First-principles data

Zr3TaC (Pm-3m, no. 221) was studied in PET-MAD-S 1.6 (machine-learned potential), where its volume of the unit cell equals 94.30 Å³ and its number of atoms in the cell equals 5. Within r2SCAN+rVV10, Sb2Se (P-3m1) is found to have a unit cell volume (Z = 3) of 261.6 Å³ and a volume per atom of 29.07 Å³. CaPt2Al9 (P6/mmm, no. 191) was studied in RPBE, where its volume of the unit cell (Z = 1) equals 233.4 Å³. Ba2GaNbO6 (Fm-3m, no. 225) was studied in PBEsol, where its volume of the conventional unit cell (40 atoms) equals 517.2 Å³ and its volume per atom equals 12.93 Å³. Within r2SCAN, PbGe7 (Pmm2, no. 25) is found to have a unit cell volume of 198.8 Å³ and a number of atoms in the cell of 8. Within r2SCAN+U, Sn2MoO6 (Cc, no. 9) is found to have a unit cell volume of 860.4 Å³ and a number of atoms in the cell of 72. Within HSE06, Zn6HgSe3Te4 (R3m, no. 160) is found to have a unit cell volume (hexagonal axes) of 1148 Å³ and a number of formula units Z of 3. NaBa4Sb3 (Pnma, no. 62) was studied in r2SCAN+rVV10, where its unit cell volume (32 atoms) equals 1283 Å³. Within r2SCAN+D3(BJ)-ATM, Cs2CaCd2Te4 (C2/m) is found to have a unit cell volume of 682.4 Å³, a number of formula units Z of 2 and a volume per atom of 37.91 Å³. Tl2SrPbBr6 (R3) was studied in r2SCAN, where its cell volume (hexagonal axes) equals 1170 Å³, its number of atoms in the cell equals 30 and its volume per atom equals 39.00 Å³. Within r2SCAN, PbMnF6 (Fm-3m, no. 225) is found to have a unit cell volume of 606.4 Å³, a number of atoms in the cell of 32 and a volume per atom of 18.95 Å³. SeS (P4/mmm) was studied in PBE, where its volume of the conventional unit cell (2 atoms) equals 40.01 Å³. Within r2SCAN+rVV10, Na4PbBi3 (Pmma, no. 51) is found to have a unit-cell volume (16 atoms) of 444.5 Å³. Ni4AgIn (F-43m) was studied in r2SCAN, where its cell volume V (Z = 4) equals 314.6 Å³. simple cubic Sb was studied in LDA+SOC, where its volume of the conventional unit cell equals 28.35 Å³ and its number of atoms in the cell equals 1. Within PBEsol, Mg2PdAl (P6_3/mmc, no. 194) is found to have a volume of the unit cell (Z = 2) of 142.6 Å³. Within r2SCAN, Cs2IF (P4/nmm) is found to have a cell volume V of 339.0 Å³ and a number of atoms in the cell of 8. ScMgPdPt (F-43m, no. 216) was studied in r2SCAN, where its volume of the conventional unit cell equals 267.2 Å³, its number of atoms in the cell equals 16 and its volume per atom equals 16.70 Å³. Within r2SCAN+D3(BJ), CdHgSSe (P3m1, no. 156) is found to have a unit cell volume of 108.5 Å³ and a number of formula units Z of 1. TiIr4 (I4/m, no. 87) was studied in PBEsol, where its unit cell volume (Z = 2) equals 141.6 Å³. NaAuO (Cmme, no. 67) was studied in revPBE, where its cell volume V equals 239.9 Å³ and its number of formula units Z equals 4. Within GFN1-xTB (tight binding), CuPt-ordered AlGaAs2 (R3m) is found to have a volume of the unit cell (hexagonal axes) of 273.7 Å³ and a number of atoms in the cell of 12. Ni2Fe3Co2 (Imm2, no. 44) was studied in MACE-MPA-0 (machine-learned potential), where its volume of the conventional unit cell equals 160.0 Å³, its number of atoms in the cell equals 14 and its volume per atom equals 11.43 Å³. HgSbAsO6 (P312, no. 149) was studied in PBE, where its conventional cell volume (9 atoms) equals 117.0 Å³. NaY2GaSe4 (C2/m, no. 12) was studied in r2SCAN+rVV10, where its volume of the unit cell equals 410.4 Å³, its number of atoms in the cell equals 16 and its volume per atom equals 25.65 Å³. Within MACE-MPA-0 (machine-learned potential), Ti3N4 (C2/m, no. 12) is found to have a unit cell volume of 150.7 Å³ and a number of formula units Z of 2. ScAgGe (P-62m, no. 189) was studied in r2SCAN, where its volume of the conventional unit cell (9 atoms) equals 165.3 Å³. elpasolite K2NaFeF6 was studied in MACE-MPA-0 (machine-learned potential), where its cell volume equals 616.8 Å³, its number of atoms in the cell equals 40 and its volume per atom equals 15.42 Å³. Within PET-OMat-S (machine-learned potential), LiAg2MoO3F3 (R3) is found to have a volume of the unit cell (hexagonal axes) of 413.7 Å³, a number of formula units Z of 3 and a volume per atom of 13.79 Å³. Within r2SCAN, Ti5Ni3 (P4/mmm, no. 123) is found to have a unit cell volume of 113.9 Å³ and a number of formula units Z of 1. Ag (Fm-3m, no. 225) was studied in PW91, where its volume of the conventional unit cell equals 71.32 Å³ and its number of atoms in the cell equals 4. Sr2MnSiF2 (P63/mmc) was studied in r2SCAN, where its conventional cell volume equals 251.0 Å³ and its number of formula units Z equals 2.